compound	symmetry	theory	volume of the unit cell [Å³]	number of formula units Z	volume per atom [Å³]
AuCs	Fm-3m, no. 225	r²SCAN	385.9	4	48.24